First-principles data

compound; symmetry; case; theory; remark; result; measured
triclinic AcCuOsO6; P1, #1; -; DFT (r2SCAN); -; "Os–O nearest-neighbor distance 1.78 Å; Cu–O nearest-neighbor distance 1.88 Å; Ac–O nearest-neighbor distance 2.45 Å"; -
monoclinic MnOF; C2/m, #12; -; r²SCAN+U; -; "distance to the convex hull 11 meV atom⁻¹; density 4.46 g/cm^3"; -
K2ZnSi2O6; C2221; at 600 K; DFT (r2SCAN); -; "κ_ph ∥ a 0.84 W/m-K; lattice contribution to the b-axis thermal conductivity 0.91 W/m-K; κ_L,c 1.5 W/m-K"; -
monoclinic K3Ca2SbO6; C2/m, #12; -; DFT (r2SCAN); -; "mean Bader effective charge Q_B of K 0.81 e; mean Bader effective charge Q_B of Ca 1.56 e; mean Bader effective charge Q_B of Sb 2.92 e; mean Bader effective charge Q_B of O -1.41 e"; -
trigonal CaTi(PO4)2; P-3m1, #164; -; DFT (r2SCAN); -; energy separation ΔE to the next valence band 0.00 eV; -
SrSbVO5; P-1; -; DFT (r2SCAN); -; electron effective mass 2.51 m0; -
rock-salt AlP; Fm-3m; -; DFT (PBEsol); -; V/N 16 Å3/atom; -
antiperovskite Sc3AlC; Pm-3m, #221; -; DFT (r2SCAN); -; "Fermi-level DOS projected onto Sc 3d orbitals (per eV per Sc atom) 0.14; Fermi-level DOS projected onto Al 3p orbitals (per eV per Al atom) 0.041; Fermi-level DOS projected onto C 2p orbitals (per eV per C atom) 0.003"; -
tetragonal ScTi2Al5; I4/mmm, #139; neutral Sc vacancy defect, at the Sc-rich extreme; DFT (r2SCAN); -; formation energy before relaxation 3.12 eV; -
hexagonal CsErS2; P63/mmc, #194; -; r²SCAN+rVV10 shifted to the HSE06 gap; -; "long-wavelength refractive index 2.18; ε_∞ 4.74; real refractive index (589 nm) 2.27; Δn(λ → ∞) 0.044; double refraction for 589 nm light 0.055; Abbe no. 17"; -
orthorhombic BaCaMgSbP; Cmc21, #36; P vacancy defect; r²SCAN+rVV10 with HSE06 band edges; -; "charge-state transition level (2+/+) referenced to the VBM 0.21 eV; charge-state transition level (2+/+) under the CBM 1.09 eV; charge-state transition level (+/0) referenced to the VBM 1.06 eV; charge-state transition level (+/0) under the CBM 0.23 eV"; -
orthorhombic Ba2MgScSe5; Cmc21, #36; -; r²SCAN+rVV10; -; g(E_F) 0.68 per eV per atom; -
rhombohedral Fe3PtSi4; R3, #146; -; DFT (PBEsol); -; V/N 12 Å3/atom; -
Y5AgAu2; I4/mcm; -; DFT (r2SCAN); -; "EFG tensor eigenvalue V_zz for Ag 5.09 ×10²¹ V/m²; Ag-site field-gradient asymmetry parameter 0.00"; -
BiMg2O4; Pmna; -; hybrid DFT (HSE06); -; computed electronic band gap 2.0 eV; -
Tb7RhBr12; R-3; -; r²SCAN+rVV10; -; "modulus of rigidity (G) 12.6 GPa; Young's modulus E 30.7 GPa; Poisson coefficient 0.22; density 5.84 g/cm^3; bulk modulus B 16.6 GPa; universal elastic anisotropy index 2.0"; -
amorphous Ta80Y14Zr6 oxide; -; -; r²SCAN+rVV10; a learned potential made the glass; "specific heat capacity in the harmonic approximation at 500 K 0.366 J/g·K; specific heat capacity in the harmonic approximation at 600 K 0.379 J/g·K"; -
orthorhombic Ag2GeSeS2; Cmc21, #36; -; r²SCAN shifted to the HSE06 gap; -; "long-wavelength refractive index 2.70; ε_∞ 7.29; real refractive index (589 nm) 3.06; Δn(λ → ∞) 0.177; double refraction for 589 nm light 0.173; direct-transition absorption onset at α = 1 × 10⁴ cm⁻¹ 1.51 eV"; -
monoclinic CuTi2O5; C2/c, #15; -; r²SCAN+U; -; "modulus of rigidity (G) 68 GPa; Young's modulus E 180 GPa"; -
orthorhombic platinum digermanide; Pnnm, #58; -; hybrid DFT (HSE06); -; computed electronic band gap 0.0 eV; band gap 0 eV (metallic, no gap)
tetragonal CrCoPt2; P4/mmm, #123; -; hybrid DFT (HSE06); -; computed electronic band gap 0.0 eV; -
monoclinic ZrTe2Br5; C2/m, #12; -; r²SCAN+rVV10 shifted to the HSE06 gap; -; "computed blueshift of the absorption onset from the bandgap 0.16 eV; direct-transition absorption onset at α = 10 × 10⁴ cm⁻¹ 1.64 eV; direct absorption coefficient at 589 nm 11 per μm; ideal solar conversion efficiency of a 0.5 micron thick PV cell without phonon-assisted absorption 27.1 %"; -
tetragonal NbSiO4; I41/amd, #141; -; DFT (r2SCAN); -; "mean Bader effective charge Q_B of Nb 2.59 e; mean Bader effective charge Q_B of Si 3.32 e; mean Bader effective charge Q_B of O -1.48 e"; -
RhIr3Si4; Pm; -; DFT (r2SCAN); -; "Fermi-level DOS projected onto Rh 4d orbitals (per eV per Rh atom) 0.26; Fermi-level DOS projected onto Ir 5d orbitals (per eV per Ir atom) 0.24; Fermi-level DOS projected onto Si 3p orbitals (per eV per Si atom) 0.075"; -